DFT results

When BaLaPd2In4 (Amm2) is calculated with DFT-r2SCAN, the Bader volume averaged over Ba sites is 26.2 Å^3, the Bader volume averaged over La sites is 24.9 Å^3, the Bader volume averaged over Pd sites is 23.8 Å^3 and the Bader volume averaged over In sites is 25.9 Å^3. We ran DFT-r2SCAN on hexagonal CaP (calcium monophosphide) (P-62m) and found that its bulk modulus is 56 GPa. We ran DFT-r2SCAN on the complex formed by a substitutional In impurity at the Zn site and a substitutional Al impurity at the Zn site in sphalerite zinc monoselenide and found that its metastable (+2/+1) level relative to the valence band maximum is 1.78 eV and its metastable (+1/0) level relative to the valence band maximum is 1.79 eV. When the (0 1 0) orthorhombic Fe5PtPdNi3 surface (Amm2) (film thickness 7.2 Å) is calculated with SOGGA, the magnetization M is 1.7 μB/atom. Experiment gives unstrained CuInS2 (chalcopyrite, I-42d) a band gap of 1.53 eV. When CuAu-ordered copper indium disulfide (+1% biaxial (001) strain at constant perpendicular cell length) is calculated with DFT-r2SCAN, the theoretical minimum direct band gap is 0.259 eV. We ran DFT-r2SCAN on orthorhombic BaSr4U3O14 (Cmce) and found that its average Bader charge of Ba is 1.61 e, its average Bader charge of Sr is 1.64 e, its average Bader charge of U is 2.97 e and its average Bader charge of O is -1.22 e. When electrons in rhombohedral ordered CdTe0.75Se0.25 (R3m) is calculated with HSE06 + spin-orbit coupling, the Seebeck coefficient S at T = 600 K and doping concentration 1e+18 cm⁻³ is -307 uV/K, the Seebeck coefficient S at T = 600 K and doping concentration 1e+19 cm⁻³ is -135 uV/K and the Seebeck coefficient S at T = 600 K and doping concentration 1e+20 cm⁻³ is -43 uV/K. When TiNb4Mo5 (P4/mmm) is calculated with HSEsol, the theoretical band-gap energy is 0.0 eV. We ran DFT-r2SCAN on orthorhombic ordered NiSn0.25Ge0.75 (Imm2) and found that its magnetization M is 0.0 μB/atom. When rhombohedral Zn3Al2Te6 (R3) is calculated with TASK, the theoretical direct–fundamental bandgap difference (TASK) is 0.00 eV. We ran DFT-r2SCAN on tetragonal ScRh4ZnIn2 (P4/mmm) and found that its Vzz at the Zn nucleus is 0.18 ×10²¹ V/m², its asymmetry parameter η of the Zn EFG tensor is 0.00, its abs(CQ) for Zn is 0.532 MHz and its max. NQR freq. (Zn) is 0.160 MHz. We ran DFT-r2SCAN on tetragonal ScPt3Ge (P4mm) (lattice parameters set to YPt3Ge values) (remark: doubtful) and found that its Hill-averaged shear modulus GH is 35.47 GPa, its ν_VRH is 0.368, its aggregate compressional wave velocity VP is 3.679 km s⁻¹, its polycrystalline transverse sound velocity is 1.683 km s⁻¹ and its Debye temperature ΘD from the average sound velocity is 213.0 K. We ran r2SCAN+rVV10 on monoclinic KAgMg2Cl6 (C2/c) and found that its Vzz at the K nucleus is -1.01 ×10²¹ V/m², its asymmetry parameter η of the K EFG tensor is 0.31, its abs(CQ) for K is 1.47 MHz, its max. NQR freq. (K) is 0.745 MHz, its Vzz at the Ag nucleus is -11.1 ×10²¹ V/m² and its asymmetry parameter η of the Ag EFG tensor is 0.10. When rhombohedral Zr2Ir3Al2 (R-3m) is calculated with DFT-PBEsol, the lowest zone-center optical phonon frequency (negative if imaginary) is 78.02 cm⁻¹. We ran PBEsol+DMFT at 600 K with a fixed double counting on Sr2CoN2 (I4/mmm) and found that its smaller of the magnetic-ion shares of the valence and conduction band edge states in DMFT, taken as 0 when no gap exists or a wide band sets it is 24 %. We ran r2SCAN shifted to the HSE06 gap on orthorhombic RuSeS (Fdd2) and found that its theoretical energy difference ΔE (absorption onset minus band gap) is 0.63 eV, its energy at which direct absorption first reaches 10 per micrometre is 2.29 eV, its direct-transition absorption coefficient α(589 nm) is 2.2 per μm and its η_max of an ideal 0.5 μm thick solar cell (direct transitions only) is 13.8 %. When tetragonal Sr2Pd4CuSi3 (P-4m2) is calculated with DFT-r2SCAN, the E_form is -0.7 eV atom⁻¹. We ran r2SCAN+rVV10 on rhombohedral RbUSeS (R3m) and found that its DOS(EF) (with SOC) is 0.13 per eV per atom. We ran r2SCAN+rVV10 on the interface between Mo(110) and CrB-structured TaB(111) and found that its separation work is 5.15 J/m^2, its effective work of adhesion min(W_sep, 2γ_metal) is 5.15 J/m^2, its Young's contact angle is 58 degrees and its interlayer distance at the interface is 1.88 Å. When monoclinic PbYbF6 (C2/m) is calculated with DFT-r2SCAN, the theoretical min. direct gap is 0.95 eV and the theoretical E_gap with SO coupling is 0.66 eV. We ran PBEsol+SOC on Y2Ge2O7 (C2/m) (-1% biaxial strain in the (001) plane) and found that its total energy per atom referenced to zero strain is 1.533 meV atom⁻¹ and its mean in-plane stress σ∥ (positive = tensile) is -1.769 GPa. We ran DFT-r2SCAN on monoclinic Ca5SnS6 (C2/m) and found that its static εr is 18. We ran DFT-HSE06 on monoclinic LuBrI2 (P21/m) (lattice parameters set to LaBrI2 values) and found that its theoretical minimum direct band gap is 2.883 eV. We ran r2SCAN+rVV10 on amorphous Hf54Si24La11Ti11 oxide (remark: a learned potential made the glass) and found that its isochoric specific heat capacity from harmonic phonons at 100 K is 0.143 J/g·K, its isochoric specific heat capacity from harmonic phonons at 150 K is 0.213 J/g·K, its isochoric specific heat capacity from harmonic phonons at 200 K is 0.268 J/g·K, its isochoric specific heat capacity from harmonic phonons at 250 K is 0.310 J/g·K, its isochoric specific heat capacity from harmonic phonons at 300 K is 0.342 J/g·K and its isochoric specific heat capacity from harmonic phonons at 400 K is 0.386 J/g·K. When hexagonal CaCuSb (P63/mmc) is calculated with DFT-r2SCAN, the nearest-neighbour bond length d(Cu–Sb) is 2.56 Å and the nearest-neighbour bond length d(Ca–Cu) is 3.29 Å. When monoclinic Cs2Al2O3F2 (C2/m) is calculated with DFT-r2SCAN, the E_above_hull is 0.0 meV atom⁻¹, the E_coh is 5.22 eV atom⁻¹ and the theoretical density is 4.04 g/cm^3. We ran r2SCAN+rVV10 on monoclinic Cs3Sr2PaS6 (C2/m) and found that its rms displacement of Cs along the a axis at 298 K is 0.152 Å, its rms displacement u_rms of Cs along [010] at T = 298 K is 0.144 Å, its root-mean-square displacement of cesium along the c axis at 298 K is 0.127 Å, its rms displacement of Sr along the a axis at 298 K is 0.096 Å, its rms displacement u_rms of Sr along [010] at T = 298 K is 0.096 Å and its root-mean-square displacement of strontium along the c axis at 298 K is 0.112 Å. We ran r2SCAN with HSE06 band edges on an Ag interstitial in orthorhombic Ag3PS4 (silver orthothiophosphate) (Pmn21) (Δμ at the growth limit of lowest defect ΔHf) and found that its defect formation energy E^f for a mid-gap Fermi level is 0.93 eV. We ran r2SCAN+rVV10 on monoclinic AlSb2Te2BrCl4 (C2/c) and found that its nearest-neighbour bond length d(Al–Cl) is 2.14 Å, its nearest-neighbour bond length d(Sb–Te) is 2.89 Å and its nearest-neighbour bond length d(Sb–Br) is 3.17 Å. We ran r2SCAN+rVV10 on hexagonal ordered W0.25Mo0.75Te1.5Se0.5 (P-6m2) and found that its E_above_hull is 27 meV atom⁻¹, its E_coh is 4.26 eV atom⁻¹, its theoretical density is 7.94 g/cm^3 and its DFT+SOC formation energy is -0.344 eV atom⁻¹. When CuFe2GaTe4 (I-42m) is calculated with r2SCAN+rVV10, the magnetization M is 0.0 μB/atom. When BaTiAs2 (P63/mmc) (+1.2% biaxial strain in the (0001) plane) is calculated with HISS, the theoretical band-gap energy is 0.0 eV.